Crystal; Space group; System; Method; Remark; Result
PoTe2; P-3m1; -; HSE06+D3; without spin-orbit coupling; computed band gap 0.47 eV
PrBO3; Pnma; Cl on O's site, site 4c at 0.1 0.25 0.57; r²SCAN with HSE06 band edges; -; emission width at 300 K (hole capture at charge -1) 1.01 eV
(10-17)-oriented Mg6Al7 surface; R-3m, No. 166; -; r2SCAN; -; work function 3.82 eV
magnesium hafnate; R-3, No. 148; -; HSE06+BSE; -; "binding energy of the lowest direct exciton 0.995 eV; energy of the lowest bright exciton 5.380 eV; refractive index at 589 nm with excitons 2.077"
NiMnF6; R-3, No. 148; Ni 2p core level, reference: NiAl, in space group 221; r2SCAN; -; initial state part of the shift -1.04 eV
PrIn2Cl5; Pnma, No. 62; -; r²SCAN+rVV10; 4f levels left out; "energy above hull 12 meV/atom; density 4.10 g/cm³"
(11-20)-oriented Sc3Rh4Zn surface; R-3m, No. 166; Sc3Rh4Zn termination above Sc3Rh4Zn; r2SCAN; -; "outer atoms move out from slab middle (Sc) 0.04 Å; outer atoms move out from slab middle (Rh) -0.14 Å; outer atoms move out from slab middle (Zn) -0.01 Å"
Cs2LiCrO4; Cc, No. 9; -; r²SCAN+U; -; site moments (Cr) 0.77 μB
Hf2ZrTaN4; P2/m, No. 10; -; r2SCAN; -; "daylight through a 10 nm film 43 %; width of hyperbolic range 0.00 eV; mean interband ε2 from 800 to 2500 nm 35"
Ca4Ni2RuC5; C2/m, No. 12; -; r2SCAN; -; "shear modulus 31 GPa; Young's modulus 83 GPa"
barium hexafluorostannate; R-3, No. 148; O replacing F, growth conditions most conducive to defect formation; r²SCAN with HSE06 band edges; -; formation energy with Fermi level in mid gap 1.95 eV
Ti6CO3N2; C2/m, No. 12; -; r2SCAN; metallic, and in good metals electrons carry most of the heat; "bulk over shear modulus 1.75; longitudinal sound speed 9.07 km/s; transverse sound speed 5.17 km/s; mean sound speed 5.74 km/s; Debye temperature 800 K; minimum lattice thermal conductivity 2.4 W/(m K)"